compound	space group	theory	remark	result
cubic perovskite lanthanum aluminate	-	MACE-MPA-0 (machine-learned potential)	-	unit cell volume (5 atoms) 55.51 Å³; volume per atom 11.10 Å³
Mg8Be8PbSn15P32	P1, triclinic	r2SCANh	-	conventional cell volume 1423 Å³; number of atoms in the cell 64
Sn3S2Se4	P-3m1, trigonal	rVV10	-	unit-cell volume 234.7 Å³; number of atoms in the cell 9; volume per atom 26.07 Å³
TlAlI4	I-42m, tetragonal	PBE	-	cell volume 580.7 Å³; number of atoms in the cell 12
Ti7Ta8RuC16	P-1, triclinic	r2SCAN	-	unit cell volume (32 atoms) 340.2 Å³
orthorhombic aluminum tungstate	-	PBE+D3	D3 may have made this false	volume of the conventional unit cell (68 atoms) 1059 Å³; volume per atom 15.58 Å³
Na6Pb3P4S16	R3m, rhombohedral	r2SCAN	-	unit-cell volume (hexagonal axes) 2040 Å³; number of atoms in the cell 87
MoNi2Zn	P4/mmm, tetragonal	rMS-RPBEl	-	unit cell volume (4 atoms) 49.20 Å³
Li3SmAt6	C2/m, monoclinic	r2SCAN+rVV10	-	unit-cell volume 731.8 Å³; number of formula units Z 2; volume per atom 36.59 Å³
Er5Sc2Pd2Te2	Imm2, orthorhombic	r2SCAN	-	volume of the unit cell 551.5 Å³; number of formula units Z 2
Sn4AsTe2Se	P2/m, monoclinic	r2SCAN+rVV10	-	volume of the unit cell (Z = 1) 224.2 Å³
Mo3RhPt2	P3m1, trigonal	HISS	-	unit-cell volume 90.14 Å³; number of formula units Z 1